Crystal & Space group & Case & Functional & Remark & Result \\
\hline
C$_{6}$H$_{10}$INO$_{2}$ & P$\bar{1}$ & - & DFT (r2SCAN) & - & bandgap (r2SCAN, SOC not included) 3.98 eV \\
tetragonal Ba$_{2}$ZnN$_{2}$(110)/orthorhombic Zn$_{2}$SnO$_{4}$(001) [spinel (100)] interface & - & - & r2SCAN+rVV10 & - & W$_{sep}$ 2.02 J/m^2; shortest distance across the interface 1.99 angstrom \\
AlGeSe & R$\bar{3}$m & - & HSE06+SOC & - & intrinsic thermopower at 600 K 182 μV/K; intrinsic thermopower at 900 K 42 μV/K \\
Lu$_{2}$O$_{2}$S & P$\bar{3}$m1 & - & DFT (r2SCAN) & - & bulk modulus divided by modulus of rigidity 1.80; longitudinal sound velocity 5.16 km s⁻¹; v$_{t}$ 2.92 km s⁻¹; mean sound velocity v$_{m}$ 3.25 km s⁻¹; Debye temperature 389 K; theoretical minimum κ$_{L}$ 0.99 W/(m K) \\
alpha-Al2O3 & R-3c & Hf on Al's site next to La on Al's site & hybrid DFT (HSE06) & Hf_Al–La_Al(+3) may not be converged & triple donor level (3+/2+) above E$_{v}$ 0.07 eV; triple donor level (3+/2+) below E$_{c}$ 8.04 eV \\
amorphous Ge$_{29}$Se$_{46}$S$_{25}$ (at.%) & - & - & r2SCAN+rVV10 & a learned potential made the glass & harmonic vibrational heat capacity per unit mass at 100 K 0.230 J/(g K); harmonic vibrational heat capacity per unit mass at 150 K 0.287 J/(g K); harmonic vibrational heat capacity per unit mass at 200 K 0.320 J/(g K); harmonic vibrational heat capacity per unit mass at 250 K 0.339 J/(g K); harmonic vibrational heat capacity per unit mass at 300 K 0.350 J/(g K); harmonic vibrational heat capacity per unit mass at 400 K 0.363 J/(g K) \\
Sr2N & R-3m & - & SevenNet-l3i5 (machine-learned potential) & doubtful: it includes the strain energy of another functional's geometry & formation energy -0.57 eV atom⁻¹ \\
alpha-As2Te3 & C2/m & Cr on As's site, site 4i at 0.29 0 0.86 & r2SCAN+rVV10 with HSE06 band edges & further charges may be stable & no. of unpaired electrons for defect charge 0 3 \\
Pnma LaInO3(100) on P-4m2 AlInP2(112) [zincblende (110)] & - & - & r2SCAN+rVV10 with HSE06 band edges & - & valence band offset (LaInO$_{3}$ relative to AlInP$_{2}$) -2.24 eV; conduction band offset (LaInO$_{3}$ relative to AlInP$_{2}$) -0.0744 eV \\
Sr2Co2O5 & C2 & - & r2SCAN+U shifted to the HSE06 gap & - & refractive index at 589 nm in a direction 10° from the a axis 2.10; index of refraction along b at a wavelength of 589 nm 2.17; refractive index approximately perpendicular to (001) at a wavelength of 589 nm 2.22 \\
α-NaFeO2-type SrHfN2 & R-3m & interstitial H & r2SCAN with HSE06 band edges & - & donor level (+/0) above E$_{v}$ 1.19 eV; donor level (+/0) below E$_{c}$ 0.00 eV \\
Si$_{3}$As$_{4}$ & I$\bar{4}$2m & (001) surface & r2SCAN+rVV10 & - & specific surface energy 0.76 J/m^2 \\